First-principles data

We ran DFT-r2SCAN on gallium arsenide (001) covered by nickel monosilicide and found that its interfacial energy per unit area (γ_int) is 1.46 J m-2.